First-principles data

InPO$_4$·H$_2$O (space group P-1, triclinic) by r2SCAN => elastic tensor component C$_{24}$ 3.1 GPa, elastic tensor component C$_{25}$ -2.0 GPa, elastic tensor component C$_{26}$ 8.5 GPa, elastic tensor component C$_{34}$ -17.4 GPa, elastic tensor component C$_{35}$ -10.9 GPa, elastic tensor component C$_{36}$ -1.2 GPa
BiAm3O3 (space group C2/m) by r2SCAN => elastic tensor component C$_{46}$ 1.2 GPa
Ba(C2H2O4)(C2O4)·2H2O (space group C2/c) by r2SCAN+rVV10 => elastic tensor component C$_{46}$ -3.4 GPa
Cu(NO$_3$)$_2$ (space group Pmn2$_1$, orthorhombic) by r2SCAN => elastic tensor component C$_{44}$ 17.0 GPa, elastic tensor component C$_{55}$ 8.6 GPa, elastic tensor component C$_{66}$ 4.6 GPa
Ba$_2$(O$_2$)F$_6$ (space group P-1, triclinic) by r2SCAN => elastic tensor component C$_{11}$ 66.0 GPa, elastic tensor component C$_{12}$ 27.8 GPa, elastic tensor component C$_{13}$ 31.1 GPa, elastic tensor component C$_{22}$ 49.3 GPa, elastic tensor component C$_{23}$ 44.9 GPa, elastic tensor component C$_{33}$ 78.4 GPa
C$_{16}$H$_{28}$Cl$_6$MnN$_4$ (space group P-1, triclinic) by r2SCAN+rVV10 => elastic tensor component C$_{45}$ 2.8 GPa, elastic tensor component C$_{46}$ 0.2 GPa, elastic tensor component C$_{56}$ 1.5 GPa
Er3Pd8Sb4 (space group Fm-3m) by r2SCAN => elastic tensor component C$_{11}$ 169 GPa, elastic tensor component C$_{12}$ 109 GPa, elastic tensor component C$_{44}$ 34.7 GPa
Zn$_3$Al$_{24}$O$_{40}$ (space group Cm, monoclinic) by r2SCAN => elastic tensor component C$_{44}$ 78.3 GPa, elastic tensor component C$_{55}$ 75.6 GPa, elastic tensor component C$_{66}$ 128 GPa, elastic tensor component C$_{15}$ 29.9 GPa, elastic tensor component C$_{25}$ -30.7 GPa, elastic tensor component C$_{35}$ -4.2 GPa
MoSeCl$_3$ (space group C2/c, monoclinic) by r2SCAN+U+rVV10 => elastic tensor component C$_{46}$ 1.0 GPa
Y6IrAg5 (space group Cmmm) by r2SCAN => elastic tensor component C$_{44}$ 34.8 GPa, elastic tensor component C$_{55}$ 32.9 GPa, elastic tensor component C$_{66}$ 26.1 GPa
Ba$_3$MoO$_6$ (space group R-3, rhombohedral) by r2SCAN => elastic tensor component C$_{11}$ 127 GPa, elastic tensor component C$_{12}$ 65.0 GPa, elastic tensor component C$_{13}$ 70.5 GPa, elastic tensor component C$_{33}$ 113 GPa, elastic tensor component C$_{44}$ 16.5 GPa, elastic tensor component C$_{14}$ -1.8 GPa
Sc$_3$PSe$_2$ (space group Immm, orthorhombic) by r2SCAN => elastic tensor component C$_{44}$ 47.4 GPa, elastic tensor component C$_{55}$ 79.3 GPa, elastic tensor component C$_{66}$ 44.7 GPa